magnesium hafnium vanadium oxide (Mg2HfVO6) (space group P1, triclinic); r2SCAN+U; upper bound on the polarization switching barrier: 87.2 meV per atom
yttrium vanadium oxide (Y3VO6) (space group Cmc21, orthorhombic); r2SCAN+U; upper bound on the polarization switching barrier: 140 meV per atom